First-principles data

compound & space group & system & method & result \\
\hline
Cs2RaBr4 & I-42d & - & HSE06 & calculated direct band gap 5.34 eV; calculated fundamental gap including spin–orbit effects 5.19 eV; calculated E$_g$^dir (with SOC) 5.19 eV \\
Ag$_6$AuSb & P$\bar{1}$, triclinic & - & r2SCAN & mean atomic volume 18.9 Å3/atom \\
Im-3m Li(110) on Pnma SrTa2O6(101) & - & - & r²SCAN+rVV10 & shortest distance across the interface 1.84 Å; interface dipole potential step ΔV 1.61 eV \\
Zr3VSe8 & C2/m & - & r²SCAN+rVV10 & shortest V–Se bond length 2.57 Å; shortest Zr–Se bond length 2.68 Å \\
Ba$_4$Ag$_3$Ga & Pmm2, orthorhombic & - & r2SCAN & barium 5d density of states at the Fermi energy per eV per barium atom 0.78; silver 4d density of states at the Fermi energy per eV per silver atom 0.027; gallium 4s density of states at the Fermi energy per eV per gallium atom 0.019; gallium 4p density of states at the Fermi energy per eV per gallium atom 0.89 \\
SrAu$_2$SnSe$_4$ & I222, orthorhombic & valence-band holes & HSE06 with spin–orbit coupling & 600 K Seebeck coefficient when doped to 1e+18 carriers per cubic centimeter 520 μV K⁻¹; 600 K Seebeck coefficient when doped to 1e+19 carriers per cubic centimeter 324 μV K⁻¹; 600 K Seebeck coefficient when doped to 1e+20 carriers per cubic centimeter 140 μV K⁻¹ \\
SrCaGaSi & Amm2, orthorhombic & - & r2SCAN & elastic constant C$_{44}$ 28.1 GPa; elastic constant C$_{55}$ 32.9 GPa; elastic constant C$_{66}$ 44.2 GPa \\
SbPo$_2$Te$_2$ & R$\bar{3}$m, rhombohedral & (11$\bar{2}$6) slab & r²SCAN+rVV10 & vacuum work function 4.62 eV \\
Ba$_2$InSbTe$_5$ & Pnma, orthorhombic & - & r²SCAN+rVV10 & compression modulus 33 GPa \\
MnOF & Imma, orthorhombic & - & r²SCAN with spin–orbit coupling & m$_{orb}$(Mn) for M ∥ [0 1 −0.02] -0.022 μ_B \\
Cmce Ba2PdF6(100) on P4mm BaTiO3(100) & - & - & r²SCAN+rVV10 & ideal work of separation 1.56 J/m2; shortest distance across the interface 1.94 Å; interface dipole potential step ΔV -0.445 eV \\
Sc7Zr5 & Cm & - & r2SCAN & magnetization M 0.06 μ_B/atom \\
TiP$_2$S$_6$ & Fdd2, orthorhombic & - & r²SCAN+rVV10 & formation enthalpy -0.69 eV per atom \\
BaCu$_3$Zn$_2$ & Cmcm, orthorhombic & - & r2SCAN & elastic constant C$_{44}$ 40.0 GPa; elastic constant C$_{55}$ 27.2 GPa; elastic constant C$_{66}$ 17.5 GPa \\
Cs$_2$Sn$_2$Te$_2$Se & C2/m, monoclinic & - & r²SCAN+rVV10 & ΔE(VB1–VB2) 1.04 eV \\
Dy$_2$GeO$_5$ & C2/c, monoclinic & - & r2SCAN & shear elastic modulus 54.6 GPa; Young's modulus 132 GPa; Poisson's ratio ν 0.21; volumetric mass density 7.09 g/cm^3; K 71.8 GPa; A^U 1.0 \\